Simulation summary

* In0.5625Al0.4375As0.375P0.625/CdSe0.5S0.5 heterojunction, coherently strained to (110)-oriented InP: HSE06 + spin-orbit coupling (remark: this method failed a lab check: barrier for electrons) ΔEc (CdSe0.5S0.5 relative to In0.5625Al0.4375As0.375P0.625) -0.545 eV